DFT results

Mg3In2AlP3Se2S (space group Pmn21) (carriers: holes) was studied in hybrid DFT (HSE06), where its hole mass in HSE06, in the lightest direction equals 0.19 mₑ, its hole mass in HSE06, in the heaviest direction equals 20.64 mₑ, its assured density-of-states mass of the holes in HSE06 equals 1.14 mₑ, its complexity factor of the holes in HSE06 equals 4.3, its assured complexity factor of the holes in HSE06 equals 3.7 and its least vertical distance from the holes' band to the next, near its edge, in HSE06 equals 0.20 eV.